When α-SnO (P4/nmm, tetragonal) is calculated with PBE+D3(BJ), the unit cell volume (Z = 2) is 69.25 Å³.

When HfZr2CoRh2Al3 (Amm2) is calculated with DFT (r2SCAN), the volume of the conventional unit cell is 297.5 Å³ and the number of atoms in the cell is 18.

When 2H-WSe$_{2}$ (P6$_{3}$/mmc, hexagonal) is calculated with r²SCAN+rVV10, the cell volume is 124.6 Å³ and the number of formula units Z is 2.

When zinc-blende ScN (F-43m) is calculated with optB86b-vdW, the unit-cell volume (Z = 4) is 115.5 Å³.

When CdCo2AsP (I4mm) is calculated with HISS (remark: doubtful), the unit-cell volume (Z = 2) is 141.9 Å³.

When B19 IrMo is calculated with DFT (PBE), the unit cell volume is 59.91 Å³ and the number of atoms in the cell is 4.

When Zn$_{2}$TeI$_{2}$ (R$\bar{3}$m, rhombohedral) is calculated with HSE06+D3, the cell volume (hexagonal axes, 15 atoms) is 483.9 Å³.

When Ir2CuAl (Fm-3m) is calculated with PET-OMat-S (machine-learned potential), the conventional cell volume (Z = 4) is 215.9 Å³ and the volume per atom is 13.49 Å³.

When ordered Sn$_{0.5}$Si$_{6.5}$C (P$\bar{4}$2m, tetragonal) is calculated with DFT (r2SCAN), the unit cell volume is 287.2 Å³ and the number of atoms in the cell is 16.

We ran MACE-MPA-0 (machine-learned potential) on NdOCl (P4/nmm) and found that its unit cell volume is 112.7 Å³ and its number of formula units Z is 2.

When Sn$_{8}$Pd$_{3}$Au$_{5}$ (P$\bar{3}$m1, trigonal) is calculated with DFT (PBEsol), the cell volume V (Z = 1) is 340.0 Å³.

We ran PET-MAD-S 1.6 (machine-learned potential) on In$_{4}$P$_{3}$As (P$\bar{4}$m2, tetragonal) and found that its unit-cell volume is 211.0 Å³ and its number of formula units Z is 1.